Computed values

Compound	Symmetry	Theory	Conventional cell volume [Å³]	Number of atoms in the cell
Zn2VSe4	I-4	PBEsol	324.6	14